First-principles data

According to GLLB-SC, zinc aluminate spinel (Fd-3m, no. 227) (+3.6% biaxial strain in the (111) plane, other dimensions held) has a mh* (harmonic average over directions) of 0.966 m_0.
At the LDA+U level, Zn3Mg2SSe4 (R3m, no. 160) shows a mh* (harmonic average over directions) of 0.362 m_0.
At the PBEsol level, SnSr2Se3 (P-3m1, no. 164) shows a mh* (harmonic average over directions) of 0.439 m_0, a Hill-averaged shear modulus GH of 27.93 GPa, a Young's modulus (Voigt–Reuss–Hill average) of 70.29 GPa, an elastic constant C11 of 82.20 GPa and an elastic constant C12 of 24.72 GPa.
At the LDA level, C18H16Cl2N4Pd (P-1, no. 2) (at 2 GPa) (remark: doubtful) shows a mh* (harmonic average over directions) of 4.802 m_0.
According to AM05, Zn3Cd2Mg2S7 (Cm, no. 8) has a mh* (harmonic average over directions) of 0.485 m_0.
At the r²SCAN+D3(BJ) level, LiAgBaSe2 (Cmme, no. 67) (remark: doubtful) shows a mh* (harmonic average over directions) of 0.731 m_0.
At the WC level, TeSe3O (P1, no. 1) shows a mh* (harmonic average over directions) of 0.724 m_0.
According to r²SCAN, magnesium orthotitanate (Imma, no. 74) (-1.6% biaxial strain in the (010) plane) (remark: doubtful) has a mh* (harmonic average over directions) of 2.103 m_0.
At the r²SCAN+D3(BJ)-ATM level, CdBaF4 (Cmc2_1, no. 36) shows a mh* (harmonic average over directions) of 1.991 m_0.
According to TASK, Bi4PbSrO8 (Cm, no. 8) (remark: doubtful) has a mh* (harmonic average over directions) of 3.740 m_0.
According to r²SCAN, Sn3Cd2O8 (C2/m, no. 12) (remark: doubtful) has a mh* (harmonic average over directions) of 2.956 m_0.
According to rVV10, C52H46S4 (P-1, no. 2) (remark: doubtful) has a mh* (harmonic average over directions) of 7.140 m_0.
At the TM level, BiScCa2O6 (Fm-3m, no. 225) shows a mh* (harmonic average over directions) of 1.198 m_0.
At the PBEsol level, Sc2SrS4 (I422, no. 97) shows a mh* (harmonic average over directions) of 1.164 m_0.
According to mBJ, AlGa3N2P2 (Cmm2, no. 35) (remark: doubtful) has a mh* (harmonic average over directions) of 0.421 m_0.
According to HISS, LiCs2Sb (Cmcm, no. 63) (remark: doubtful) has a mh* (harmonic average over directions) of 1.826 m_0.